First-principles data

| Crystal | Symmetry | Case | Method | Result |
|---|---|---|---|---|
| NaSrCd2F8 | Pmmm | - | r²SCAN | ρλ figure of merit along the worst transport axis 126 ×10⁻¹⁶ Ω m²; spin polarization P of the electric current -100 % |
| PdGa | No. 198 | (111)-oriented surface, terminated by 3 Pd, with 3 Ga beneath | r²SCAN | E_vac − EF 4.6 eV |
| MgGe₄V₂O₁₂ | No. 1 | - | HSE06 | maximum absolute local magnetic moment on V (atomic-sphere integration) 1.51 μ_B |
| KGaGeSe₄ | No. 82 | - | HSE06 | compression modulus 20 GPa |
| CuInGa4Te8 | P-42m | - | r²SCAN+rVV10 | Vzz(Cu) -1.17 ×10²¹ V/m²; EFG asymmetry parameter η at the Cu site 0.00; absolute value of the nuclear quadrupole coupling constant of copper 6.20 MHz; maximum copper nuclear quadrupole resonance (NQR) frequency 3.10 MHz; Vzz(In) -0.87 ×10²¹ V/m²; EFG asymmetry parameter η at the In site 0.00 |
| silver antimony selenide | No. 166 | - | r²SCAN+rVV10 | volume per atom 23 A^3/atom |
| RhPt3Al2 | Pmc21 | - | r²SCAN | closest Rh–Al contact distance 2.52 Å; closest Pt–Al contact distance 2.54 Å |
| BeZn₄Se₃Te₂ | No. 44 | - | optB88-vdW+U | harmonic mean of the directional hole effective masses 0.289 mₑ |